## orthorhombic VRu2Zn (#63)
r2SCAN results
DOS(EF): 0.69 per eV per atom